DFT results

[r²SCAN+rVV10] Ba8Sb4H2O (space group I4/mmm): volume of the conventional unit cell = 1014 Å³, number of atoms in the cell = 30
[r²SCAN+rVV10] orthorhombic BaCu2Te2 (barium copper telluride) (space group Pnma): unit cell volume = 506.6 Å³, number of atoms in the cell = 20
[PET-MAD-S 1.6 (machine-learned potential)] Zr3HfO8 (space group I-42m): volume of the conventional unit cell = 270.2 Å³, number of atoms in the cell = 24, volume per atom = 11.26 Å³
[DFT (PBE)] cubic perovskite BaMoO3 (space group Pm-3m): volume of the unit cell = 67.67 Å³, number of atoms in the cell = 5
[r2SCAN meta-GGA] Nb2Cr4C3 (space group P4/nmm): volume of the conventional unit cell = 848.2 Å³, number of atoms in the cell = 72, volume per atom = 11.78 Å³
[DFT (PBEsol)] monoclinic YSc3In2N6 (yttrium scandium indium nitride) (space group C2/m): volume of the unit cell (Z = 2) = 293.8 Å³
[DFT (PBE)] monoclinic InGa5Sb6 (indium gallium antimonide) (space group Cm): cell volume V (24 atoms) = 757.7 Å³
[DFT (PBEsol)] monoclinic ZrCl4 (zirconium chloride) (space group P2/c): volume of the unit cell (Z = 2) = 305.2 Å³, volume per atom = 30.52 Å³
[r²SCAN+D3(BJ)] rhombohedral ScZnAsO (space group R-3m): cell volume V (hexagonal axes) = 368.2 Å³, number of formula units Z = 6
[DFT-LDA] tetragonal YScIn6 intermetallic (space group P4/mmm): volume of the conventional unit cell = 180.3 Å³, number of atoms in the cell = 8, volume per atom = 22.53 Å³
[DFT (PBE)] hexagonal YTiO3 (yttrium titanium oxide) (space group P63/mmc): unit cell volume = 128.8 Å³, number of formula units Z = 2
[SOGGA11] monoclinic BaSr5Ga6 intermetallic (space group Cm): conventional cell volume = 954.4 Å³, number of formula units Z = 2